Zn2GaBiO6 (space group R3) | HSE06 hybrid DFT | volume of the conventional unit cell (hexagonal axes) 331.3 Å³ | number of atoms in the cell 30
SrO2 (strontium peroxide) (space group Immm, #71) | DFT-LDA | volume of the conventional unit cell 86.52 Å³ | number of atoms in the cell 6 | volume per atom 14.42 Å³
BFeGa (space group P-6m2, #187) | r2SCAN meta-GGA | volume of the conventional unit cell 67.56 Å³ | number of atoms in the cell 6
Mo2NbW (space group Immm, #71) | r2SCAN+rVV10 | volume of the conventional unit cell 128.9 Å³ | number of atoms in the cell 8
N2ScY (space group R-3m, #166) | DFT-LDA | volume of the conventional unit cell (hexagonal axes, 12 atoms) 148.9 Å³
LiCuP (space group I4/mmm) | DFT (PBEsol) | volume of the conventional unit cell (Z = 4) 202.8 Å³ | volume per atom 16.90 Å³
CeHg3 (space group P6_3/mmc, #194) | MACE-MPA-0 (machine-learned potential) | volume of the conventional unit cell (8 atoms) 205.6 Å³
AgLaMgNa (space group F-43m, #216) | r2SCAN+rVV10 | volume of the conventional unit cell (Z = 4) 423.6 Å³ | volume per atom 26.48 Å³
Ga2Ge2Te5 (space group P-3m1, #164) | DFT-LDA | volume of the conventional unit cell (9 atoms) 231.7 Å³ | volume per atom 25.75 Å³
Br4CuK2 (space group P4/mmm, #123) | DFT (PBEsol) (remark: doubtful) | volume of the conventional unit cell 228.8 Å³ | number of atoms in the cell 7
CrPO4 (chromium(III) phosphate) (space group Imma, #74) | r2SCAN+U | volume of the conventional unit cell 853.9 Å³ | number of atoms in the cell 72
CGeSn2 (space group P-4m2, #115) | r2SCAN meta-GGA | volume of the conventional unit cell 87.48 Å³ | number of atoms in the cell 4 | volume per atom 21.87 Å³
ZnBe2CrN4 (space group Pmn21) | r2SCAN+rVV10 | volume of the conventional unit cell (Z = 2) 145.8 Å³
NaNpS3Tl (space group P2_1/m, #11) | r2SCAN+rVV10 | volume of the conventional unit cell 299.8 Å³ | number of atoms in the cell 12
Hf4Ru5Zn (space group P4/mmm, #123) | HSE06 hybrid DFT | volume of the conventional unit cell (Z = 1) 161.6 Å³
Li2AgIn (space group F-43m) | DFT (PBEsol) | volume of the conventional unit cell 272.3 Å³ | number of atoms in the cell 16